{"compound": "YNi4Ag", "space_group": "F-43m", "method": "r²SCAN", "NN Ni–Ni separation [Å]": 2.43, "closest Ni–Ag contact distance [Å]": 2.87, "closest Y–Ni contact distance [Å]": 2.87}
{"compound": "brownmillerite Ca2Al2O5", "method": "SevenNet-l3i5 (machine-learned potential)", "mean atomic volume [Å³ per atom]": 12}
{"compound": "melt-quenched amorphous W0.7N0.3", "method": "r²SCAN", "remark": "a learned potential made the glass; this method failed its lab check", "overall thermal conductivity λ at 300 K [W/m-K]": 4.25, "electronic thermal conductivity κe at T = 300 K [W/m-K]": 3.69, "κ_lat at T = 300 K [W/m-K]": 0.56}
{"compound": "tetragonal TiRu2Ni", "space_group": "#123", "method": "HSE", "frequency of the lowest Γ-point optical mode (negative values denote imaginary frequencies) [cm-1]": 123.7}
{"compound": "Co4Pd5", "space_group": "I4/mmm", "system": "(301) surface", "method": "r²SCAN", "vacuum work function [eV]": 4.8}
{"compound": "tetragonal HfIr2B2", "space_group": "#139", "method": "MACE-MPA-0 (machine-learned potential)", "formation enthalpy [eV/atom]": -0.7}
{"compound": "monoclinic K2TcBr4Cl2", "space_group": "#12", "method": "r2SCAN+rVV10", "maximum sphere-projected spin moment [μ_B]": 2.07}
{"compound": "tetragonal TiCoNiZn", "space_group": "#119", "system": "(100) face, thickness t = 7.7 Å", "method": "vdW-DF-C09", "DOS within ~0.2 eV of EF [states/eV per atom]": 0.786}
{"compound": "tetragonal V2WZn", "space_group": "#123", "method": "r²SCAN", "elastic tensor component C11 [GPa]": 339, "elastic tensor component C12 [GPa]": 121, "elastic tensor component C13 [GPa]": 105, "elastic tensor component C33 [GPa]": 217, "elastic tensor component C44 [GPa]": 108, "elastic tensor component C66 [GPa]": 117}
{"compound": "tetragonal BaAuIn3", "space_group": "#107", "method": "HSE", "remark": "without LO-TO splitting", "highest optical phonon frequency at Γ [cm-1]": 147}
{"compound": "rhombohedral Na6CoCl8", "space_group": "#166", "method": "r2SCAN+U", "formation enthalpy [eV/atom]": -1.9}
{"compound": "orthorhombic Tl2CuBrCl3", "space_group": "#65", "method": "r2SCAN+U+rVV10", "Tl 6s orbital occupancy per atom": 1.9, "centroid of the occupied Tl 6s PDOS (E_VBM = 0) [eV]": -3.82, "Tl 6p orbital occupancy per atom": 0.8, "Cu 3d orbital occupancy per atom": 9.4, "centroid of the occupied Cu 3d PDOS (E_VBM = 0) [eV]": -3.89, "Br 4p orbital occupancy per atom": 5.4}
{"compound": "BaTl2", "space_group": "P63/mmc", "method": "r²SCAN", "hyperbolic bandwidth [eV]": 0.00, "mean ε2 over 800–2500 nm (interband only, no Drude term)": 34}
{"compound": "monoclinic Sn4SbAsSe2", "space_group": "#10", "method": "r2SCAN+rVV10", "centroid of the occupied Se 4p PDOS (EF = 0) [eV]": -3.37}
{"compound": "orthorhombic NiPd2", "space_group": "#71", "method": "r²SCAN", "magnetic moment on the nickel atom [μ_B]": 1.07}
{"compound": "YAG (Y3Al5O12)", "space_group": "Ia-3d", "system": "Ta on Al's site, site 16a at 0 0 0", "method": "HSE", "E(-/2-) - E_VBM [eV]": 6.25, "E_CBM - E(-/2-) [eV]": 0.06}
{"compound": "tetragonal Zr3Al2", "space_group": "#136", "system": "(100) face, outermost layer a half-occupied layer of Zr, subsurface 2 Al", "method": "r²SCAN", "half the trace of the surface stress tensor (tensile positive) [N/m]": 1.3}
{"compound": "tetragonal Mg5Pt4Cu", "space_group": "#123", "method": "r²SCAN", "principal EFG component Vzz at the Cu site [×10²¹ V/m²]": 1.54, "electric field gradient asymmetry η at the copper nucleus": 0.00, "magnitude of e²qQ/h at the Cu site [MHz]": 8.17, "max. NQR freq. (Cu) [MHz]": 4.09}
{"compound": "6H-RbMgCl3", "space_group": "#194", "method": "r2SCAN+rVV10", "mean atoms-in-molecules (AIM) basin volume for Rb [Å³]": 27.4, "mean atoms-in-molecules (AIM) basin volume for Mg [Å³]": 5.4, "mean atoms-in-molecules (AIM) basin volume for Cl [Å³]": 30.8}
{"compound": "monoclinic Tl2VSe2F", "space_group": "#11", "method": "r²SCAN", "mean atoms-in-molecules (AIM) basin volume for Tl [Å³]": 28.2, "mean atoms-in-molecules (AIM) basin volume for V [Å³]": 11.1, "mean atoms-in-molecules (AIM) basin volume for Se [Å³]": 28.0, "mean atoms-in-molecules (AIM) basin volume for F [Å³]": 14.9}
{"compound": "Mg3Si6As8", "space_group": "P4332", "method": "HSE", "calculated smallest valence-to-conduction band separation at the same k-point [eV]": 2.36, "calculated band gap including spin-orbit coupling [eV]": 2.31}
{"compound": "hexagonal ThPtAl", "space_group": "#189", "method": "r²SCAN", "Th 6d orbital occupancy per atom": 2.8, "centroid of the occupied Th 6d PDOS (EF = 0) [eV]": -2.97, "Th 5f orbital occupancy per atom": 0.6, "centroid of the occupied Th 5f PDOS (EF = 0) [eV]": -2.21, "Pt 5d orbital occupancy per atom": 8.8, "centroid of the occupied Pt 5d PDOS (EF = 0) [eV]": -4.18}
{"compound": "CuIn2PSe2", "space_group": "I-4m2", "system": "(100) surface, ending in CuIn2PSe2 over CuIn2PSe2", "method": "r2SCAN+rVV10", "calculated Eg,surf [eV]": 0.00}
{"compound": "CsCl-type CsBr", "space_group": "#221", "method": "HSE06+D3", "Debye temperature [K]": 149, "measured": "Debye temperature 144 K (calorimetric, approximate high-temperature limit)"}